First-principles data

Compound; Space group; Functional; CV at 50 K [J/(mol K)]; CV at 100 K [J/(mol K)]; CV at 200 K [J/(mol K)]; CV at 298 K [J/(mol K)]; CV at 600 K [J/(mol K)]; CV at 1000 K [J/(mol K)]; measured
Fe2P2O7; P21/c; r2SCAN+U; 29; 76; 143; 182; 238; 260; -
B1 SrS; -; r2SCAN+rVV10; 13.8; 32.0; 44.0; 47.2; 49.2; 49.6; heat capacity = 48.7 J/(mol K) (298 K)
NaZnPO4; P21/c; r2SCAN meta-GGA; 25.9; 58.8; 98.7; 121.8; 154.0; 165.9; -
PbBi4Te7; P-3m1; r2SCAN+rVV10; 193; 265; 290; 295; 299; 299; -
FeIn2TeSe3; P1; r2SCAN+rVV10; 72.8; 126.0; 158.9; 167.3; 172.9; 173.6; -
LaMnF5; C2/c; r2SCAN+U; 45.5; 93.1; 139.3; 156.1; 169.4; 172.9; -
AgNiInF6; P-31c; r2SCAN+U; 52.2; 104.4; 168.3; 194.4; 216.0; 221.4; -
Er4YAl15; R-3m; r2SCAN meta-GGA; 82; 250; 406; 454; 488; 494; -